First-principles data

At the PBEsol level, La4Ti3O12 (R-3, no. 148) ((0001) biaxial strain, ε = +0.8%) shows a hole mass (harmonic mean over directions) of 1.186 m_e, an energy relative to the unstrained cell of 1.479 meV/atom and a mean in-plane stress, positive in tension of 2.690 GPa.